{"compound": "Co3Te2Se2", "space_group": "C2/m", "method": "r²SCAN", "E above hull [meV/atom]": 68, "crystal binding energy relative to isolated atoms [eV per atom]": 3.57, "electronic DOS g(E_F) [per eV per atom]": 0.33, "unenhanced Sommerfeld coefficient γ [mJ/(mol K²)]": 5.39, "density ρ [g/cm3]": 7.50, "energy of formation including the spin-orbit interaction [eV per atom]": -0.174}